Calculated properties

C₁₁H₇Br₂N₅O₆ (No. 2) | r²SCAN+rVV10 | electron density of states mass: 8.5 m_e | effective density of conduction states at 300 K: 6.2e+20 per cm³ | distance to the next conduction band: 0.01 eV | hole mass: 4.6 m_e | hole density of states mass: 6.0 m_e | effective density of valence states at 300 K: 3.7e+20 per cm³
Ag₃GeF₈ (No. 21) | r²SCAN | log moment slope with log volume: 0.02 | hydrostatic bulk modulus: 22.3 GPa
Ni2Pt3 (P-1) | r²SCAN | magnetisation: 0.49 T | spin polarisation at Fermi level: -58 %
FeInF3 (I4/mcm) | r²SCAN+U | mean electron mass: 0.44 m_e
Pmmn CuTe(001) on Fm-3m HfO2(111) | r²SCAN+rVV10 | shortest distance across: 3.30 Å | interface dipole: -0.20 eV
Ba₂LuFeO₆ (No. 225) | r²SCAN+U (remark: without LO-TO splitting) | top optical phonon: 660 cm-1
a-Si-Mg-O (cation ratio Si:Mg = 61:39) | r²SCAN+rVV10 (remark: a learned potential made the glass) | harmonic heat capacity (100 K): 0.275 J/(g K) | harmonic heat capacity (150 K): 0.444 J/(g K) | harmonic heat capacity (200 K): 0.584 J/(g K) | harmonic heat capacity (250 K): 0.697 J/(g K) | harmonic heat capacity (300 K): 0.789 J/(g K) | harmonic heat capacity (400 K): 0.922 J/(g K)
ZrTaO₄ (No. 109) | r²SCAN | sizes of spin moments (with spin-orbit coupling, Ta): 0.22 μB
(010)-oriented monoclinic gallium(III) selenide surface, terminated by a half-occupied layer of Ga₂Se₂ over GaSe | r²SCAN | outer atoms move out from slab middle (Se): -0.18 Å | outer atoms move out from slab middle (Ga): -1.17 Å
SrGa₂Ge₂ (No. 164) | r²SCAN | field gradient Vzz (Sr): 0.15 ×10²¹ V/m² | field gradient's asymmetry (Sr): 0.00 | quadrupole coupling size (Sr): 1.11 MHz | highest NQR line (Sr): 0.185 MHz | field gradient Vzz (Ga): 2.71 ×10²¹ V/m² | field gradient's asymmetry (Ga): 0.00
ordered Sn₁.₅Ge₀.₅C (No. 44) | r²SCAN | lowest optical phonon at the zone centre (negative if imaginary): 63.17 cm⁻¹
AgCu3F9 (P21) | r²SCAN+U | net moment: 0.00 μB/atom
Ti₂MoFe (No. 123) | r²SCAN | volume: 14.7 Å³/atom
C₁₀H₄Cl₂N₄S₄ (No. 14) | HSE | computed least direct gap: 2.10 eV | computed band gap with spin-orbit coupling: 2.02 eV
Na3Co(AsO4)(CO3) (P21) | r²SCAN+U | electrons per atom (filled shells, As 4p): 1.2 | band centre from the valence band top (filled shells, As 4p): -5.19 eV | electrons per atom (filled shells, O 2p): 5.0 | band centre from the valence band top (filled shells, O 2p): -3.15 eV
Sr₂Pd₃AgSb₄ (No. 115) | r²SCAN | volume: 24.0 Å³/atom
Rb2FeF5 (P4/mmm) | r²SCAN | largest spin moment on one atom: 4.219 μB; vs lab value: Rb2FeF5 (Pnma): ordered moment = 3.4 μB (for Fe, extrapolated to low temperature, non-collinear, neutron diffraction)
Sr₂MgPd₄As₃ (No. 115) | r²SCAN | states at the Fermi level: 0.47 per eV per atom
Li2Ga2Se3S (C2) | r²SCAN | electron density of states mass: 0.31 m_e | effective density of conduction states at 300 K: 4.3e+18 per cm³ | distance to the next conduction band: 0.59 eV | hole mass: 0.80 m_e | hole density of states mass: 0.94 m_e | effective density of valence states at 300 K: 2.3e+19 per cm³
LiMnFeO4 (Imma) | r²SCAN+U | net moment: 0.29 μB/atom
Ba₂SrHf₂O₇ (No. 139) | r²SCAN | strongest infrared line: 560 cm-1 | strongest infrared line's intensity: 2917 km/mol | total infrared intensity: 12509 km/mol | highest polar longitudinal frequency: 771 cm-1
Cu12VAs3S16 (R3c) | r²SCAN | computed band gap: 0.72 eV
titanium(IV) nitrate (No. 14) | r²SCAN+rVV10 | bulk modulus: 13 GPa
CrVS₃ (No. 11) | r²SCAN | gap slope with pressure: 1.4 meV/GPa | computed gap slope with log volume: -0.09 eV | computed least direct gap slope with log volume: -0.18 eV | log moment slope with log volume: 0.39 | hydrostatic bulk modulus: 69.0 GPa